Calculated properties

## Cu4Al (P213)
GGA-PBEsol results
volume of the conventional unit cell: 242.0 Å³
number of formula units Z: 4

## SnAu5 (C2/m, no. 12)
PET-OMat-S (machine-learned potential) results
volume of the conventional unit cell: 227.6 Å³
number of formula units Z: 2

## In4P2AsSb (R3m)
GFN1-xTB (tight binding) results
volume of the conventional unit cell (hexagonal axes): 686.8 Å³
number of atoms in the cell: 24
volume per atom: 28.62 Å³

## SnGa2Ag6 (C2/c, no. 15)
r²SCAN results
volume of the conventional unit cell: 660.6 Å³
number of formula units Z: 4
volume per atom: 18.35 Å³

## C5H4N2O3Se2 (P-1, no. 2)
r2SCAN+D3(BJ) results
volume of the conventional unit cell: 372.8 Å³
number of formula units Z: 2
volume per atom: 11.65 Å³

## HgCdSTe (R3m, no. 160)
GGA-PBEsol results
volume of the conventional unit cell (hexagonal axes): 356.2 Å³
number of formula units Z: 3

## AlGa5PAs5 (P3m1, no. 156)
PET-OMat-S (machine-learned potential) results
volume of the conventional unit cell (12 atoms): 279.1 Å³
volume per atom: 23.26 Å³

## Nd3Au3Bi4 (I-43d)
GGA-PBE results
volume of the conventional unit cell: 1103 Å³
number of formula units Z: 4

## zirconium monohydride (Fd-3m, no. 227)
r²SCAN results
volume of the conventional unit cell: 811.5 Å³
number of formula units Z: 32

## rock-salt ScSe (Fm-3m)
GGA-PBEsol results
volume of the conventional unit cell: 158.5 Å³
number of formula units Z: 4
volume per atom: 19.82 Å³

## ScBe2B12 (Fm-3m)
r²SCAN results
volume of the conventional unit cell (60 atoms): 427.2 Å³

## In5P4As (Imm2)
PBE+D4 results
volume of the conventional unit cell (20 atoms): 527.3 Å³

## MoFe4MgO8 (C2/m, no. 12)
r2SCAN+U results
volume of the conventional unit cell (28 atoms): 308.8 Å³

## ordered GeTa0.5Nb0.5S2 (P-6m2, no. 187)
r²SCAN results
volume of the conventional unit cell (8 atoms): 156.7 Å³

## FeMnCsN2 (I-4m2, no. 119)
r²SCAN results
volume of the conventional unit cell (10 atoms): 163.5 Å³
volume per atom: 16.35 Å³

## AlCuBaSi2 (I-4m2, no. 119)
SevenNet-l3i5 (machine-learned potential) results
volume of the conventional unit cell: 203.0 Å³
number of atoms in the cell: 10